With r²SCAN, we obtain for Ba2CuF6 (C2/m) a calculated Eg of 1.19 eV.

Calculations on AgBO2 (I-4m2) with r²SCAN yield a calculated Eg of 1.93 eV.

With HSE06, we obtain for SrZnBe2F8 (C2/m) a calculated Eg of 8.50 eV.

With HSE06, we obtain for Li3PaSn2Se6 (C2/m) a calculated Eg of 1.52 eV.